Computed values

formula; symmetry; functional; energy above the ground-state hull [meV per atom]; mass density [g cm⁻³]; formation energy with SOC [eV atom⁻¹]
CuHgF4; I4/mcm; r2SCAN+U; 0.0; 7.32; -1.744